DFT-r2SCAN predicts that Y<sub>6</sub>Al<sub>2</sub>SiS<sub>14</sub> (space group No. 143) has a largest shear thickness coupling k2 of 21.9 %, a largest clamped film e31f of 1.71 C/m² and a largest harvesting figure of 14.2 GPa.
DFT-r2SCAN predicts that B2 PdIn has a highest mode slope of 3.2 cm-1/GPa, a highest mode Gruneisen parameter of 3.10, a least Gruneisen parameter of modes from 50 cm-1 of 3.1 and a bulk modulus of 133 GPa.
r2SCAN+U gives Mg<sub>3</sub>FeCr<sub>8</sub>O<sub>16</sub> (space group No. 1) a field gradient Vzz (Fe) of 19.7 ×10²¹ V/m² and a field gradient's asymmetry (Fe) of 0.04.
r2SCAN+rVV10 gives hexagonal MoC(10-10) on top of W(100) [Im-3m] a work of separation of 6.01 J/m², a shortest distance across of 2.01 Å and a contact potential of 1.03 eV.
DFT-r2SCAN predicts that Zr2PdBe2 (space group P4/mbm) has a colour CIELAB (L*) of 80, a colour CIELAB (a*) of 0.00, a colour CIELAB (b*) of 8 and a colour CIELAB (C*) of 8.
DFT-r2SCAN predicts that In<sub>2</sub>SSe<sub>2</sub> (space group No. 9) has a lowest optical phonon at the zone centre (negative if imaginary) of 39.78 cm⁻¹, a mean electronic relative permittivity of 6.080 and a long-wavelength refractive index (mean over directions) of 2.466.
DFT-r2SCAN gives Sc5Pt2Ga5 (space group C2/m) a reflectance (450 nm) of 53 %, a reflectance (550 nm) of 52 %, a reflectance (633 nm) of 52 % and a reflectance (650 nm) of 52 %.
r2SCAN+rVV10 predicts that amorphous Ge21As9Se70 (remark: a learned potential made the glass; its conductivities tend to be high) has a Cahill-Pohl minimum thermal conductivity at 300 K of 0.24 W/(m K), a Cahill-Pohl minimum thermal conductivity at high temperature of 0.24 W/(m K), a longitudinal speed of sound of 2.07 km/s and a transverse speed of sound of 1.11 km/s.
rVV10 predicts that CuGeAsS (space group R3m) (on the lattice of CuGeAsSe) has a theoretical band gap of 0.00 eV.
r2SCAN+rVV10 predicts that BaZnCl<sub>4</sub> (space group No. 52) (at 300 K) has a cubic forces at classical thermal displacements percent of harmonic of 25, a four phonon percent of heat carrying phonons scattering of 26 and a tunnelling percent of conductivity of 32.
r2SCAN+rVV10 gives CaPbMoO<sub>5</sub> (space group No. 44) a density of 5.069 g/cm³, a mean distance to the nearest neighbour of 1.962 Å, a mean distance from Pb to its 4 nearest neighbours of 2.351 Å and a mean distance from Ca to its 4 nearest neighbours of 2.304 Å.
HSE06 + spin-orbit coupling gives conduction-band electrons in Ag<sub>2</sub>SiTe<sub>3</sub> (space group No. 36) a Seebeck coefficient at 600 K (doping 1e+18 per cm³) of -590 μV/K, a Seebeck coefficient at 600 K (doping 1e+19 per cm³) of -397 μV/K, a Seebeck coefficient at 600 K (doping 1e+20 per cm³) of -226 μV/K and a Seebeck coefficient at 600 K (doping 1e+21 per cm³) of -84 μV/K.